DFT results

## Cu1 Rh1 Sn1 Ti1 (F-43m)
DFT-r2SCAN results
unit-cell volume (Z = 4): 245.4 Å³

## HfTaCS (P-6m2)
PET-MAD-S 1.6 (machine-learned potential) results
unit cell volume (8 atoms): 113.4 Å³